compound, space group, method, difference between the lowest direct and fundamental band gaps (E_dir − Eg) in DD-r2SCANH [eV]
NaBaP, "P-62m, no. 189", DD-r2SCANH with spin-orbit coupling, 0.00
BeC4O4, "I-4, no. 82", DD-r2SCANH, 0.00
Ba(SCN)2 (barium thiocyanate), "C2/c, no. 15", DD-r2SCANH with spin-orbit coupling, 0.02
HfZrSe4S2, "Pm, no. 6", DD-r2SCANH with spin-orbit coupling, 0.15
Ca2PbI6, P-31m, DD-r2SCANH with spin-orbit coupling, 0.00
Mg3(BO3)2 (trimagnesium diborate), "R-3c, no. 167", DD-r2SCANH, 0.00
Cs2LiVO4, "Cmc21, no. 36", DD-r2SCANH with spin-orbit coupling, 0.07
CuZn2GaTe4, "I-42m, no. 121", DD-r2SCANH with spin-orbit coupling, 0.02
VO(AsO4) (vanadyl arsenate), "P4/n, no. 85", DD-r2SCANH with spin-orbit coupling, 0.21
NaAlC4, "P42/nnm, no. 134", DD-r2SCANH, 0.49
Hg2MoO2F4, "P1, no. 1", DD-r2SCANH with spin-orbit coupling, 0.06
Tl2AgAsS4, I-42m, DD-r2SCANH with spin-orbit coupling, 0.00
AlOF (aluminum fluoride oxide), "Pmmn, no. 59", DD-r2SCANH, 0.00
Th2SbON, "I-4m2, no. 119", DD-r2SCANH with spin-orbit coupling, 0.00
Li2Be(CN2)2, I-42d, DD-r2SCANH, 0.09
GaSnO(BO3), Pnma, DD-r2SCANH with spin-orbit coupling, 0.00